## Na3Np2HfS6 in C2/m
r²SCAN results
states at the Fermi level per eV per atom of its element (Np 6d): 0.69
states at the Fermi level per eV per atom of its element (Np 5f): 0.19
states at the Fermi level per eV per atom of its element (Hf 5d): 1.16
states at the Fermi level per eV per atom of its element (S 3p): 0.072

## orthorhombic Ti<sub>2</sub>PdPt<sub>3</sub> in No. 65
r²SCAN results
states at the Fermi level per eV per atom of its element (Ti 3d): 0.88
states at the Fermi level per eV per atom of its element (Pd 4d): 0.24
states at the Fermi level per eV per atom of its element (Pt 5d): 0.26

## orthorhombic Ti<sub>2</sub>TaPt in No. 40
r²SCAN results
states at the Fermi level per eV per atom of its element (Ti 3d): 0.78
states at the Fermi level per eV per atom of its element (Ta 5d): 0.67
states at the Fermi level per eV per atom of its element (Pt 5d): 0.22

## orthorhombic Pt<sub>3</sub>InO<sub>6</sub> in No. 65
r²SCAN results
states at the Fermi level per eV per atom of its element (Pt 5d): 0.50
states at the Fermi level per eV per atom of its element (In 5s): 0.007
states at the Fermi level per eV per atom of its element (In 5p): 0.030
states at the Fermi level per eV per atom of its element (O 2p): 0.15